First-principles data

## RhLaBa<sub>2</sub> (No. 160)
r2SCAN results
field gradient Vzz (La): 2.79 ×10²¹ V/m²
field gradient's asymmetry (La): 0.00
quadrupole coupling size (La): 13.9 MHz
highest NQR line (La): 2.98 MHz
field gradient Vzz (Rh): -3.68 ×10²¹ V/m²
field gradient's asymmetry (Rh): 0.00

## C<sub>10</sub>H<sub>14</sub>B<sub>2</sub>CdCl<sub>4</sub>N<sub>2</sub>O<sub>4</sub> (No. 2)
r2SCAN+rVV10 results
field gradient Vzz (Cd): -2.43 ×10²¹ V/m²
field gradient's asymmetry (Cd): 0.21

## Y<sub>8</sub>C<sub>3</sub>Se<sub>3</sub>S (No. 166)
r2SCAN results
field gradient Vzz (C): -0.36 ×10²¹ V/m²
field gradient's asymmetry (C): 0.41
field gradient Vzz (Se): -4.45 ×10²¹ V/m²
field gradient's asymmetry (Se): 0.17
field gradient Vzz (S): -0.13 ×10²¹ V/m²
field gradient's asymmetry (S): 0.00

## W<sub>5</sub>V<sub>4</sub>Nb (No. 123)
r2SCAN results
field gradient Vzz (Nb): -0.02 ×10²¹ V/m²

## CaRuIn4 (Pmma)
r2SCAN results
field gradient Vzz (Ca): -2.52 ×10²¹ V/m²
field gradient's asymmetry (Ca): 0.75
quadrupole coupling size (Ca): 2.48 MHz
highest NQR line (Ca): 0.500 MHz
field gradient Vzz (Ru): 4.24 ×10²¹ V/m²
field gradient's asymmetry (Ru): 0.20

## InLiRbI<sub>3</sub> (No. 11)
r2SCAN+rVV10 results
field gradient Vzz (Rb): 1.18 ×10²¹ V/m²
field gradient's asymmetry (Rb): 0.79
quadrupole coupling size (Rb): 3.79 MHz
highest NQR line (Rb): 2.09 MHz
field gradient Vzz (Li): -0.037 ×10²¹ V/m²
field gradient's asymmetry (Li): 0.85

## RhCo<sub>2</sub>V<sub>2</sub> (No. 127)
r2SCAN results
field gradient Vzz (V): -0.98 ×10²¹ V/m²
field gradient's asymmetry (V): 0.79
quadrupole coupling size (V): 1.23 MHz
highest NQR line (V): 0.246 MHz
field gradient Vzz (Co): 4.77 ×10²¹ V/m²
field gradient's asymmetry (Co): 0.73

## Ba2AgSb2 (C2/m)
r2SCAN+rVV10 results
field gradient Vzz (Ag): 15.4 ×10²¹ V/m²
field gradient's asymmetry (Ag): 0.29

## Y<sub>3</sub>CeLi<sub>4</sub>Se<sub>8</sub> (No. 166)
r2SCAN results
field gradient Vzz (Y): 0.82 ×10²¹ V/m²
field gradient's asymmetry (Y): 0.37

## Cu<sub>2</sub>Ca<sub>3</sub>Sb<sub>3</sub> (No. 63)
r2SCAN results
field gradient Vzz (Cu): 1.57 ×10²¹ V/m²
field gradient's asymmetry (Cu): 0.15
quadrupole coupling size (Cu): 8.38 MHz
highest NQR line (Cu): 4.20 MHz

## Ni<sub>6</sub>Sc<sub>12</sub>Ge (No. 204)
r2SCAN results
field gradient Vzz (Sc): -2.13 ×10²¹ V/m²
field gradient's asymmetry (Sc): 0.30
quadrupole coupling size (Sc): 11.3 MHz
highest NQR line (Sc): 2.41 MHz
field gradient Vzz (Ni): -8.44 ×10²¹ V/m²
field gradient's asymmetry (Ni): 0.81

## Co<sub>2</sub>Eu<sub>2</sub>GeC (No. 71)
r2SCAN results
field gradient Vzz (Eu): 13.9 ×10²¹ V/m²
field gradient's asymmetry (Eu): 0.56
quadrupole coupling size (Eu): 303 MHz
highest NQR line (Eu): 86.3 MHz
field gradient Vzz (Co): 3.80 ×10²¹ V/m²
field gradient's asymmetry (Co): 0.70

## NaInB<sub>2</sub>F<sub>8</sub> (No. 147)
r2SCAN results
field gradient Vzz (Na): -0.34 ×10²¹ V/m²
field gradient's asymmetry (Na): 0.00
quadrupole coupling size (Na): 0.844 MHz
highest NQR line (Na): 0.422 MHz
field gradient Vzz (In): 0.27 ×10²¹ V/m²
field gradient's asymmetry (In): 0.00

## MnHg<sub>2</sub>Te<sub>3</sub> (No. 156)
r2SCAN+rVV10 results
field gradient Vzz (Mn): 0.22 ×10²¹ V/m²
field gradient's asymmetry (Mn): 0.56
quadrupole coupling size (Mn): 1.72 MHz
highest NQR line (Mn): 0.490 MHz

## potassium hypochromate (No. 42)
r2SCAN+U results
field gradient Vzz (Cr): -7.66 ×10²¹ V/m²
field gradient's asymmetry (Cr): 0.16
quadrupole coupling size (Cr): 27.8 MHz
highest NQR line (Cr): 14.0 MHz

## ZnPt<sub>3</sub>Hf<sub>2</sub> (No. 99)
r2SCAN results
field gradient Vzz (Zn): -2.35 ×10²¹ V/m²
field gradient's asymmetry (Zn): 0.00
quadrupole coupling size (Zn): 6.92 MHz
highest NQR line (Zn): 2.08 MHz

## MgPd5Si2 (Immm)
r2SCAN results
field gradient Vzz (Mg): 1.27 ×10²¹ V/m²
field gradient's asymmetry (Mg): 0.44
quadrupole coupling size (Mg): 6.13 MHz
highest NQR line (Mg): 1.78 MHz
field gradient Vzz (Si): 3.85 ×10²¹ V/m²
field gradient's asymmetry (Si): 0.19

## CoNi8Ir2 (C2/m)
r2SCAN results
field gradient Vzz (Co): -2.51 ×10²¹ V/m²
quadrupole coupling size (Co): 25.5 MHz
highest NQR line (Co): 5.05 MHz

## MgRhTeO6 (P-31c)
r2SCAN results
field gradient Vzz (Mg): -0.06 ×10²¹ V/m²
field gradient's asymmetry (Mg): 0.03
quadrupole coupling size (Mg): 0.311 MHz
highest NQR line (Mg): 0.093 MHz
field gradient Vzz (Rh): 8.16 ×10²¹ V/m²
field gradient's asymmetry (Rh): 0.00

## Zn<sub>2</sub>Au<sub>9</sub>MgCa<sub>2</sub> (No. 21)
r2SCAN results
field gradient Vzz (Ca): 0.69 ×10²¹ V/m²
field gradient's asymmetry (Ca): 0.05
quadrupole coupling size (Ca): 0.676 MHz
highest NQR line (Ca): 0.145 MHz
field gradient Vzz (Mg): 0.51 ×10²¹ V/m²

## Sn<sub>4</sub>AgCo (No. 15)
r2SCAN results
field gradient Vzz (Co): 1.58 ×10²¹ V/m²
field gradient's asymmetry (Co): 0.79
quadrupole coupling size (Co): 16.1 MHz
highest NQR line (Co): 3.21 MHz
field gradient Vzz (Ag): -2.96 ×10²¹ V/m²
field gradient's asymmetry (Ag): 0.95

## FeNi12In3 (P4/mmm)
r2SCAN results
field gradient Vzz (Fe): 0.04 ×10²¹ V/m²
field gradient's asymmetry (Fe): 0.00

## PdAg2Au2 (P-1)
r2SCAN results
field gradient Vzz (Pd): 1.55 ×10²¹ V/m²
field gradient's asymmetry (Pd): 0.50
quadrupole coupling size (Pd): 24.8 MHz
highest NQR line (Pd): 7.12 MHz

## Sn<sub>2</sub>In<sub>3</sub>IrLa<sub>3</sub> (No. 189)
r2SCAN results
field gradient Vzz (La): -3.24 ×10²¹ V/m²
quadrupole coupling size (La): 16.1 MHz
highest NQR line (La): 3.19 MHz
field gradient Vzz (In): -14.7 ×10²¹ V/m²
field gradient's asymmetry (In): 0.06

## RbPN<sub>2</sub> (No. 15)
r2SCAN results
field gradient Vzz (N): 4.59 ×10²¹ V/m²
field gradient's asymmetry (N): 0.44
quadrupole coupling size (N): 2.27 MHz
highest NQR line (N): 1.95 MHz

## C<sub>13</sub>H<sub>15</sub>NO<sub>4</sub> (No. 2)
r2SCAN+rVV10 results
field gradient Vzz (N): -6.94 ×10²¹ V/m²
field gradient's asymmetry (N): 0.38
quadrupole coupling size (N): 3.43 MHz
highest NQR line (N): 2.90 MHz

## BaSr2InN (P4/mmm)
r2SCAN+rVV10 results
field gradient Vzz (N): 0.60 ×10²¹ V/m²
field gradient's asymmetry (N): 0.03
quadrupole coupling size (N): 0.294 MHz
highest NQR line (N): 0.223 MHz

## Au<sub>6</sub>AgY<sub>2</sub> (No. 12)
r2SCAN results
field gradient Vzz (Y): -1.56 ×10²¹ V/m²
field gradient's asymmetry (Y): 0.68
field gradient Vzz (Ag): 2.46 ×10²¹ V/m²

## cobalt metavanadate (No. 14)
r2SCAN+U results
field gradient Vzz (Co): -9.83 ×10²¹ V/m²
field gradient's asymmetry (Co): 0.38
quadrupole coupling size (Co): 99.8 MHz
highest NQR line (Co): 21.1 MHz
field gradient Vzz (V): 3.97 ×10²¹ V/m²
field gradient's asymmetry (V): 0.58

## Al<sub>6</sub>Ir<sub>5</sub>Rh (No. 65)
r2SCAN results
field gradient Vzz (Rh): -1.40 ×10²¹ V/m²
field gradient's asymmetry (Rh): 0.31

## FeCuIBr<sub>3</sub> (No. 1)
r2SCAN+U+rVV10 results
field gradient Vzz (I): 30.2 ×10²¹ V/m²
field gradient's asymmetry (I): 0.97
quadrupole coupling size (I): 503 MHz
highest NQR line (I): 134 MHz

## AgNaKSb (No. 11)
r2SCAN+rVV10 results
field gradient Vzz (K): -1.12 ×10²¹ V/m²
field gradient's asymmetry (K): 0.15
quadrupole coupling size (K): 1.63 MHz
highest NQR line (K): 0.819 MHz
field gradient Vzz (Na): 0.54 ×10²¹ V/m²
field gradient's asymmetry (Na): 0.49